DFT results

## orthorhombic copper nickel sulfide CuNiS2 (space group Cmc2_1)
time-dependent r2SCAN results
main EELS peak energy (TDDFT): 21.7 eV

## B2 FeCo
time-dependent r2SCAN results
main EELS peak energy (TDDFT): 25.4 eV

## orthorhombic MgAl2S4 (magnesium thioaluminate) (space group Imma)
time-dependent r2SCAN results
main EELS peak energy (TDDFT): 19.4 eV